Simulation summary

formula  space group  case  functional  long-wave refractive index by independent particles on HSE06's bands  long-wave birefringence by independent particles on HSE06's bands
Ba2CaZn2As2F4  I4/mmm  wavelength: 193  HSE06 with independent particles, at long wavelengths  2.41  0.163